First-principles data

CdZn4 (P-3m1)
functional: DFT (r2SCAN)
volume of the conventional unit cell: 81.85 Å³
number of atoms in the cell: 5
volume per atom: 16.37 Å³

K2Na2PoSe (P4/nmm)
functional: DFT-PBEsol
volume of the conventional unit cell (Z = 2): 388.8 Å³

Co3NiSi4Ti2 (C222)
functional: DFT-PBEsol
volume of the conventional unit cell: 249.8 Å³
number of formula units Z: 2
volume per atom: 12.49 Å³

YScIn2N4 (P4mm)
functional: vdW-DF3-opt1
volume of the conventional unit cell (8 atoms): 102.3 Å³

Hf2N5ThY (Cm)
functional: DFT-PBEsol
volume of the conventional unit cell (Z = 2): 264.6 Å³

InKO2 (R-3m)
functional: DFT (r2SCAN)
volume of the conventional unit cell (hexagonal axes, 12 atoms): 173.7 Å³
volume per atom: 14.48 Å³

Mn2Fe3Ni2 (I4mm)
functional: MEAM (force field)
volume of the conventional unit cell (14 atoms): 164.3 Å³
volume per atom: 11.74 Å³

Ir3O11Th3 (Pn-3)
functional: DFT (r2SCAN)
volume of the conventional unit cell (68 atoms): 818.0 Å³
volume per atom: 12.03 Å³

I4RaSr (R-3m)
functional: r²SCAN+rVV10
volume of the conventional unit cell (hexagonal axes, 18 atoms): 826.2 Å³

Ca5Pt2 (C2/c)
functional: SevenNet-l3i5 (machine-learned potential)
volume of the conventional unit cell (Z = 4): 823.5 Å³

Y2Pt8P (Amm2)
functional: DFT (r2SCAN)
volume of the conventional unit cell (Z = 2): 393.4 Å³

Ni4UZn (F-43m)
functional: SevenNet-l3i5 (machine-learned potential)
volume of the conventional unit cell: 323.2 Å³
number of atoms in the cell: 24
volume per atom: 13.47 Å³